Computed values

crystal & space group & case & method & remark & result \\
\hline
Sr5Cr2N7 & P-1 & - & DFT-r2SCAN & - & r2SCAN band gap before spin-orbit correction 1.11 eV \\
AgPN2 & I-42d & - & DFT-r2SCAN & - & shear modulus 88.5 GPa; Young's modulus 231 GPa; Poisson's ratio (μ) 0.31; volumetric mass density 6.28 g cm⁻³; bulk modulus under hydrostatic loading 198 GPa; universal anisotropy index A^U 0.37 \\
La4RuPd & C2/c & - & DFT-r2SCAN & - & 5d orbital population per La atom (occupied states) 2.2; band center ε_5d − E_F of occupied La states -1.64 eV; 4f orbital population per La atom (occupied states) 0.2; band center ε_4f − E_F of occupied La states -1.67 eV; 4d orbital population per Ru atom (occupied states) 7.3; band center ε_4d − E_F of occupied Ru states -2.20 eV \\
Ba2Au2Sn3 & Cmcm & - & DFT-r2SCAN & - & L* (CIELAB colour) 78; CIELAB a* (+ red, − green) -4; yellowness (b*) 4; CIELAB chroma C* 6 \\
Zn3InAlSe6 & R3 & - & r²SCAN+rVV10 and r²SCAN & - & conduction-band Fröhlich electron–phonon coupling constant 0.510; electron polaron stabilization energy 14 meV; polaron mass for electrons 0.19 mₑ; hole Fröhlich parameter α_h 1.29; hole polaron binding energy 37 meV; effective longitudinal optical phonon frequency 28 meV \\
nitratine (nitrate of soda) & R-3c & (0001) surface, terminated by a half layer of Na, with NO3 beneath, from the bulk band edges & DFT-HSE06 & - & E_vac − E_CBM 2.04 eV \\
ScMgCo4B4 & P4/mmm & - & DFT-r2SCAN & - & 3d orbital population per Sc atom (occupied states) 1.8; band center ε_3d − E_F of occupied Sc states -3.21 eV; 3d orbital population per Co atom (occupied states) 7.9; band center ε_3d − E_F of occupied Co states -2.29 eV; 2p orbital population per B atom (occupied states) 2.7; band center ε_2p − E_F of occupied B states -3.95 eV \\
MgHfN2 & I4_1/amd & - & DFT-r2SCAN & - & theoretical VBM–CBM gap 1.19 eV \\
LaPdAl & P-62m & - & DFT-r2SCAN & - & 400–700 nm absorption cross section per volume of a sphere in water in the small-particle limit 19 μm²/μm³; 700–1350 nm absorption cross section per volume of a sphere in water in the small-particle limit 5.7 μm²/μm³ \\
Y2IrPt3Ga4 & P-4m2 & - & DFT-r2SCAN & - & reflectance at a wavelength of 450 nm 47 %; reflectance at a wavelength of 550 nm 53 %; reflectance at a wavelength of 633 nm 52 %; reflectance at a wavelength of 650 nm 54 % \\
Ta2Cr3Ge & R-3m & - & DFT-r2SCAN & - & average QTAIM atomic volume of Ta 15.5 Å³; average QTAIM atomic volume of Cr 12.2 Å³; average QTAIM atomic volume of Ge 15.9 Å³ \\
Pb3S2Se & Immm & (100) surface, 6.3 Å film & DFT (LDA) & doubtful: it includes the strain energy of another functional's geometry & surface energy 0.73 J m⁻² \\